Simulation summary

TlCu4S3 (P4/mmm, No. 123) by r²SCAN => calculated density 6.58 g/cm3, energy above the convex hull of competing phases 6 meV/atom, crystal binding energy relative to isolated atoms 3.62 eV/atom, DOS at E_F 0.45 per eV per atom